Computed values

Q: What does r2SCAN meta-GGA give for 19H-SiC (space group P3m1) (remark: signs depend on the cell's orientation)?
A: The second-harmonic coefficient (d33) is 9.62 pm/V, the second-harmonic coefficient (d31) is -5.76 pm/V and the second-harmonic coefficient (d22) is 1.28 pm/V.

Q: What does r2SCAN meta-GGA give for ZnBeSe2 (space group Pna2_1) (remark: signs depend on the cell's orientation)?
A: The second-harmonic coefficient (d33) is -14.2 pm/V, the second-harmonic coefficient (d32) is 5.72 pm/V and the second-harmonic coefficient (d31) is 4.68 pm/V.

Task: estimate the r2SCAN meta-GGA result for half-Heusler TiIrAs (space group F-43m) (remark: signs depend on the cell's orientation).
Answer: second-harmonic coefficient (d14) -182 pm/V

Task: estimate the r2SCAN meta-GGA result for BiMg2InO6 (space group R3) (remark: signs depend on the cell's orientation).
Answer: second-harmonic coefficient (d33) 14.1 pm/V, second-harmonic coefficient (d11) 7.10 pm/V, second-harmonic coefficient (d22) -5.28 pm/V and second-harmonic coefficient (d31) 1.24 pm/V

Task: estimate the r2SCAN meta-GGA result for Cu2SiO3 (space group Imm2) (remark: signs depend on the cell's orientation).
Answer: second-harmonic coefficient (d31) 10.0 pm/V, second-harmonic coefficient (d32) 3.90 pm/V and second-harmonic coefficient (d33) -3.33 pm/V

Q: What does r2SCAN meta-GGA give for Cu2MgTiSe4 (space group I-42m) (remark: signs depend on the cell's orientation)?
A: The second-harmonic coefficient (d14) is -92.7 pm/V.

Task: estimate the r2SCAN meta-GGA result for Sm3WO6(BO3) (space group P6_3) (remark: signs depend on the cell's orientation).
Answer: second-harmonic coefficient (d33) -1.26 pm/V and second-harmonic coefficient (d31) 0.31 pm/V

Task: estimate the r2SCAN meta-GGA result for ZnIn2GeN4 (space group I-42m) (remark: signs depend on the cell's orientation).
Answer: second-harmonic coefficient (d14) 5.99 pm/V

Q: What does r2SCAN meta-GGA give for BaLaMgNbO6 (space group F-43m) (remark: signs depend on the cell's orientation)?
A: The second-harmonic coefficient (d14) is 5.94 pm/V.

Task: estimate the r2SCAN meta-GGA result for GaSb3(PO4)6 (space group R3) (remark: signs depend on the cell's orientation).
Answer: second-harmonic coefficient (d33) -0.12 pm/V, second-harmonic coefficient (d11) 0.06 pm/V, second-harmonic coefficient (d31) -0.06 pm/V and second-harmonic coefficient (d22) -0.03 pm/V

Q: What does r2SCAN meta-GGA give for GaS (gallium(II) sulfide) (space group P-6m2) (remark: signs depend on the cell's orientation)?
A: The second-harmonic coefficient (d22) is -19.5 pm/V.

Task: estimate the r2SCAN meta-GGA result for MgCd3Te4 (space group Amm2) (remark: signs depend on the cell's orientation).
Answer: second-harmonic coefficient (d31) 45.4 pm/V, second-harmonic coefficient (d32) -43.1 pm/V and second-harmonic coefficient (d33) -1.14 pm/V

Task: estimate the r2SCAN meta-GGA result for Tl3AsO4 (thallium(I) arsenate) (space group P6_3) (remark: signs depend on the cell's orientation).
Answer: second-harmonic coefficient (d33) -9.95 pm/V and second-harmonic coefficient (d31) 2.04 pm/V

Task: estimate the r2SCAN meta-GGA result for NbO2F (niobium dioxyfluoride) (space group Cc) (remark: signs depend on the cell's orientation).
Answer: second-harmonic coefficient (d11) 23.0 pm/V, second-harmonic coefficient (d33) 13.0 pm/V, second-harmonic coefficient (d31) 10.6 pm/V, second-harmonic coefficient (d13) 10.5 pm/V, second-harmonic coefficient (d32) 4.30 pm/V and second-harmonic coefficient (d12) 4.02 pm/V

Task: estimate the r2SCAN meta-GGA result for Ba3SnO4 (space group Pmn2_1) (remark: signs depend on the cell's orientation).
Answer: second-harmonic coefficient (d31) 2.77 pm/V, second-harmonic coefficient (d33) -1.78 pm/V and second-harmonic coefficient (d32) 0.95 pm/V

Task: estimate the r2SCAN meta-GGA result for Pb2ZrTiO6 (space group R3m) (remark: signs depend on the cell's orientation).
Answer: second-harmonic coefficient (d33) -14.8 pm/V, second-harmonic coefficient (d22) 6.59 pm/V and second-harmonic coefficient (d31) -1.79 pm/V

Q: What does r2SCAN meta-GGA give for GeSiON2 (space group Cm) (remark: signs depend on the cell's orientation)?
A: The second-harmonic coefficient (d33) is 2.57 pm/V, the second-harmonic coefficient (d32) is -1.58 pm/V, the second-harmonic coefficient (d11) is -1.56 pm/V, the second-harmonic coefficient (d31) is -1.39 pm/V, the second-harmonic coefficient (d12) is 1.25 pm/V and the second-harmonic coefficient (d13) is -0.75 pm/V.

Task: estimate the r2SCAN meta-GGA result for ordered Hg0.25Cd0.75Te (space group P-43m) (remark: signs depend on the cell's orientation).
Answer: second-harmonic coefficient (d14) 139 pm/V

Task: estimate the r2SCAN meta-GGA result for SrAgInF6 (space group P4_2nm) (remark: signs depend on the cell's orientation).
Answer: second-harmonic coefficient (d31) -0.66 pm/V and second-harmonic coefficient (d33) 0.08 pm/V

Task: estimate the r2SCAN meta-GGA result for Sr2Al2GeO7 (space group P21) (remark: signs depend on the cell's orientation).
Answer: second-harmonic coefficient (d22) 0.35 pm/V, second-harmonic coefficient (d14) 0.24 pm/V, second-harmonic coefficient (d23) -0.23 pm/V and second-harmonic coefficient (d16) 0.13 pm/V

Q: What does r2SCAN meta-GGA give for PbGa2O4 (space group Ama2) (remark: signs depend on the cell's orientation)?
A: The second-harmonic coefficient (d33) is 5.20 pm/V, the second-harmonic coefficient (d32) is -1.73 pm/V and the second-harmonic coefficient (d31) is 0.24 pm/V.

Q: What does r2SCAN meta-GGA give for ordered Hf0.5Zr0.5O2 (space group I4_1md) (remark: signs depend on the cell's orientation)?
A: The second-harmonic coefficient (d33) is -0.05 pm/V and the second-harmonic coefficient (d31) is -0.03 pm/V.

Task: estimate the r2SCAN meta-GGA result for BaSi6ON8 (space group Imm2) (remark: signs depend on the cell's orientation).
Answer: second-harmonic coefficient (d33) 1.43 pm/V, second-harmonic coefficient (d32) -1.03 pm/V and second-harmonic coefficient (d31) -0.40 pm/V

Task: estimate the r2SCAN meta-GGA result for LaGeSbO6 (space group P312) (remark: signs depend on the cell's orientation).
Answer: second-harmonic coefficient (d22) -1.01 pm/V

Task: estimate the r2SCAN meta-GGA result for SiO2 (silica) (space group C222_1) (remark: signs depend on the cell's orientation).
Answer: second-harmonic coefficient (d14) -0.17 pm/V

Q: What does r2SCAN meta-GGA give for ordered Zr0.75Ti0.25O2 (space group I-42m) (remark: signs depend on the cell's orientation)?
A: The second-harmonic coefficient (d14) is -0.35 pm/V.

Task: estimate the r2SCAN meta-GGA result for CuAlGeS4 (space group I-4) (remark: signs depend on the cell's orientation).
Answer: second-harmonic coefficient (d14) -19.1 pm/V and second-harmonic coefficient (d31) 17.2 pm/V

Task: estimate the r2SCAN meta-GGA result for Sr4OI6 (space group P6_3mc) (remark: signs depend on the cell's orientation).
Answer: second-harmonic coefficient (d31) 1.08 pm/V and second-harmonic coefficient (d33) -0.90 pm/V

Q: What does r2SCAN meta-GGA give for Ag2HgGeS4 (space group Pc) (remark: signs depend on the cell's orientation)?
A: The second-harmonic coefficient (d11) is -54.8 pm/V, the second-harmonic coefficient (d32) is -42.4 pm/V, the second-harmonic coefficient (d31) is 33.7 pm/V, the second-harmonic coefficient (d12) is 20.0 pm/V, the second-harmonic coefficient (d13) is 15.1 pm/V and the second-harmonic coefficient (d33) is 1.80 pm/V.

Task: estimate the r2SCAN meta-GGA result for ZnGeSe2 (space group P3m1) (remark: signs depend on the cell's orientation).
Answer: second-harmonic coefficient (d33) -95.5 pm/V, second-harmonic coefficient (d31) -61.4 pm/V and second-harmonic coefficient (d22) 58.4 pm/V